Within LAK, orthorhombic perovskite lanthanum gallium oxide is found to have a volume of the conventional unit cell of 244.0 Å³ and a number of atoms in the cell of 20. Within r²SCAN+SOC, BInN5Sc3 in Imm2 is found to have a conventional cell volume of 228.3 Å³ and a number of atoms in the cell of 20. Within PET-OMat-S (machine-learned potential), Si2TiZr in Pmc21 is found to have a volume of the conventional unit cell of 131.6 Å³ and a number of formula units Z of 2. CuLuY2 in P4/mmm was studied in r2SCAN, where its unit-cell volume (4 atoms) equals 105.0 Å³.